First-principles data

According to DFT (PBEsol), Ga4Co4CaSr (#22) has a unit cell volume of 687.0 Å³, a number of formula units Z of 4 and a volume per atom of 17.17 Å³.
At the r2SCAN+U level, Al3CoO6 (#146) shows a unit cell volume (hexagonal axes) of 255.6 Å³ and a number of formula units Z of 3.
According to r2SCAN+D3(BJ)-ATM, Zn6ScMg2 (#191) has a unit cell volume (9 atoms) of 147.6 Å³.
According to r2SCAN meta-GGA, SnPd5Mg (#123) has a unit cell volume of 118.2 Å³ and a number of atoms in the cell of 7.
According to PET-OMat-S (machine-learned potential), Pb2SSe (P4/mmm) has a unit cell volume of 114.4 Å³ and a number of formula units Z of 1.
According to r2SCAN meta-GGA, Al2Ga2Co3 (#166) has a unit cell volume (hexagonal axes) of 266.4 Å³ and a number of atoms in the cell of 21.
At the SevenNet-0 (machine-learned potential) level, Sn2FeLiO6 (#146) shows a unit cell volume (hexagonal axes, 30 atoms) of 344.3 Å³.
According to r2SCAN+rVV10, CaIn5Bi2 (Pbam) has a unit cell volume (16 atoms) of 443.2 Å³ and a volume per atom of 27.70 Å³.